Task: estimate the GGA-PBE result for orthorhombic AlSi$_{2}$N$_{3}$H$_{2}$ (Cmc2$_{1}$).
Answer: unit cell volume (Z = 4) 405.4 Å³

Task: estimate the r²SCAN result for monoclinic TiV$_{3}$O$_{8}$ (Pm).
Answer: unit cell volume (12 atoms) 188.1 Å³

Task: estimate the r²SCAN result for cubic Fe$_{3}$Ni (Fm-3m).
Answer: unit cell volume (Z = 4) 185.3 Å³

Q: What does r2SCAN+rVV10 give for orthorhombic ordered In$_{0.2}$Al$_{0.8}$As (Imm2)?
A: The unit cell volume (20 atoms) is 473.4 Å³.

Q: What does GFN1-xTB (tight binding) give for rhombohedral SnGe$_{7}$ (R3)?
A: The unit cell volume (hexagonal axes) is 545.3 Å³ and the number of formula units Z is 3.

Q: What does HSE give for monoclinic Ba$_{3}$Zn$_{2}$Sn$_{3}$Pb (Cm)?
A: The unit cell volume is 601.7 Å³ and the number of formula units Z is 2.

Q: What does GGA-PBE give for hexagonal Ti$_{5}$Sn$_{3}$ (P6$_{3}$/mcm)?
A: The unit cell volume (Z = 2) is 307.7 Å³ and the volume per atom is 19.23 Å³.

Q: What does SevenNet-0 (machine-learned potential) give for monoclinic TaNbV$_{3}$ (Cm)?
A: The unit cell volume (10 atoms) is 155.7 Å³ and the volume per atom is 15.57 Å³.

Q: What does HSE give for rhombohedral Mg$_{3}$V$_{2}$S$_{8}$ (R-3m)?
A: The unit cell volume (hexagonal axes) is 837.8 Å³ and the number of formula units Z is 3.

Task: estimate the GGA-PBEsol result for orthorhombic Zr$_{3}$MoZn$_{2}$ (Cmmm).
Answer: unit cell volume (Z = 2) 215.6 Å³ and volume per atom 17.97 Å³

Q: What does GGA-PBEsol give for tetragonal TiRuNi$_{2}$ (P4/mmm)?
A: The unit cell volume is 48.51 Å³ and the number of formula units Z is 1.

Q: What does r²SCAN give for orthorhombic CaYTa$_{2}$N$_{4}$ (Pnnm)?
A: The unit cell volume is 191.4 Å³ and the number of atoms in the cell is 16.

Task: estimate the r²SCAN result for hexagonal Sc$_{2}$Be$_{3}$C$_{3}$ (P6$_{3}$/mcm).
Answer: unit cell volume 167.5 Å³ and number of formula units Z 2

Task: estimate the r2SCAN+rVV10 result for rhombohedral ordered CdTe$_{0.5}$S$_{0.5}$ (R3m).
Answer: unit cell volume (hexagonal axes) 355.2 Å³ and number of atoms in the cell 12

Task: estimate the GGA-PBEsol result for defect chalcopyrite CdGa$_{2}$S$_{4}$ (I-4).
Answer: unit cell volume (Z = 2) 313.1 Å³ and volume per atom 22.37 Å³

Q: What does r²SCAN give for CaPtSn (Pnma)?
A: The unit cell volume (Z = 4) is 268.6 Å³.